r2SCAN+rVV10 predicts that PtSiSb [#61] has a calculated density of 9.88 g/cc, an energy relative to competing phases of -24 meV/atom and an atomisation energy per atom of 5.10 eV atom⁻¹.
r2SCAN+U gives WZnO3 [#70] a calculated density of 8.44 g/cc and an energy relative to competing phases of 126 meV/atom.
r²SCAN gives Bi2Ca2O7 [#12] a calculated density of 5.282 g/cc, an average nearest-neighbor distance of 2.050 Å, a length of lattice vector b of 9.968 Å, a length of lattice vector c of 5.525 Å, an angle β between the conventional lattice vectors a and c of 100.8 deg and a mean bond length between the Bi site and its 4 nearest neighbours of 2.010 Å.
optB86b-vdW gives ZrSb2H [#160] a calculated density of 6.68 g/cc, an energy relative to competing phases of 173 meV/atom and a Fermi-level density of states of 0.36 per eV per atom.
r2SCAN+rVV10 predicts that LaY2P3 [P63/mcm] has a calculated density of 4.52 g/cc, an energy relative to competing phases of 225 meV/atom, an atomisation energy per atom of 5.56 eV atom⁻¹ and a Fermi-level density of states of 0.04 per eV per atom.
r²SCAN gives CoNi2Ge2 [C2/m] a calculated density of 8.43 g/cc, an energy relative to competing phases of 143 meV/atom, an atomisation energy per atom of 4.43 eV atom⁻¹ and a Fermi-level density of states of 0.29 per eV per atom.
r²SCAN gives SnInPdRhBa [#129] a calculated density of 7.99 g/cc, an energy relative to competing phases of 69 meV/atom, an atomisation energy per atom of 4.07 eV atom⁻¹ and a Fermi-level density of states of 0.62 per eV per atom.
r²SCAN predicts that Ta7Hf9N24 [#148] has a calculated density of 10.91 g/cc, an atomisation energy per atom of 7.28 eV atom⁻¹ and a Fermi-level density of states of 0.26 per eV per atom.